Task: estimate the hybrid DFT (HSE06) result for strontium chromite in P2_1/m.
Answer: max abs(m) in Cr atomic spheres 1.64 μ_B
Experimentally, SrCrO3 (tetragonal perovskite, P4/mmm) has an ordered moment of 0.8 μB (for Cr, minority tetragonal phase).

Q: What does hybrid DFT (HSE06) give for CoCl3F4 in P-1?
A: The max abs(m) in Co atomic spheres is 3.11 μ_B, the max abs(m) in F atomic spheres is 0.20 μ_B and the max abs(m) in Cl atomic spheres is 0.16 μ_B.

Task: estimate the hybrid DFT (HSE06) result for Co2RhCl8 in C2/m.
Answer: max abs(m) in Co atomic spheres 2.66 μ_B and max abs(m) in Rh atomic spheres 0.53 μ_B

Task: estimate the hybrid DFT (HSE06) result for RhFe2Cl8 in Cm.
Answer: max abs(m) in Fe atomic spheres 3.90 μ_B and max abs(m) in Cl atomic spheres 0.21 μ_B